DFT results

Compound, Space group, System, Method, Remark, Result, measured
C₁₆H₁₂MnN₈, "C2/c, #15", -, r²SCAN+rVV10, -, ω_max 3194 1/cm; maximum longitudinal phonon frequency at the Gamma point 3194 1/cm; arithmetic mean of the phonon frequencies 1044 1/cm; Debye temperature from the mean phonon frequency 2003 K; widest gap in the phonon density of states 709 1/cm; E_ZPE 194.2 meV per atom, -
Cu₃Cr₄Ti₂Se₁₂, "C2/c, #15", -, DFT (r2SCAN), -, ⟨q_Bader⟩(Cu) 0.49 e; ⟨q_Bader⟩(Cr) 1.25 e; ⟨q_Bader⟩(Ti) 1.74 e; ⟨q_Bader⟩(Se) -0.83 e, -
tavorite-type Fe(SO₄)(OH), -, -, hybrid DFT (HSE06), -, optical dielectric constant 3.30; refractive index (RI) 1.82; optical anisotropy Δn 0.095; sub-gap reflectivity R 0.084; electronic polarizability volume 8.84 Å³ per formula unit, "Fe(SO4)(OH) (phase not stated): refractive index = 1.804 (at 589 nm, middle principal value)"
Mg2ZnC3N6, C2/m, at 16 GPa, DFT-PBEsol, -, frequency of the lowest Γ-point optical mode (negative values denote imaginary frequencies) 153.6 1/cm, -
Rb2CoO3, Cmce, -, r²SCAN+U, -, electron band mass 23.00 m₀, -
BeZn₄Te₅, "R3m, #160", -, PET-OMAD-S (machine-learned potential), without LO-TO splitting, ω_max(Γ) 468 1/cm, -
LuHOSe, "P2₁/m, #11", -, DFT-PBEsol, -, Debye temperature from elastic constants 266.7 K, -
Sr₂CoN, "P4/mmm, #123", -, r²SCAN+rVV10, -, N_4d(E_F) of Sr in states/(eV·Sr atom) 0.57; N_3d(E_F) of Co in states/(eV·Co atom) 0.61; N_2p(E_F) of N in states/(eV·N atom) 0.086, -
Mg5HfIr6, Cmmm, -, DFT (r2SCAN), -, "optical dielectric constant (real part, 633 nm) -1.8; imaginary dielectric function ε_2(633 nm) 15", -
AgGaSeS, "I2₁2₁2₁, #24", -, r²SCAN + SOC, "The undoped crystal's own electrons and holes change the coefficient by 10 μV/K or more up to 10¹⁸ per cm³ at 900 K, and the second set's often at heavier doping and lower temperature too. Those values hang on the gap, and on giving electrons and holes the same relaxation time. r2SCAN usually makes a gap too narrow. HSE06 gives these bands a gap of 1.83 eV", intrinsic Seebeck coefficient along the a axis at 900 K -552 uV/K; thermoelectric power of the undoped crystal parallel to the b axis at 900 K -548 uV/K; undoped c-axis Seebeck coefficient at 900 K -582 uV/K, -
Ag₃O₄, "P2₁/c, #14", -, DFT (r2SCAN), -, elastic modulus c44 42.9 GPa; elastic modulus c55 24.6 GPa; elastic modulus c66 35.2 GPa; elastic modulus c15 -5.5 GPa; elastic modulus c25 -10.4 GPa; elastic modulus c35 -17.4 GPa, -
NaMnAsO₄, "Pnma, #62", -, r²SCAN+U and HSE06, -, static relative permittivity 7.4, -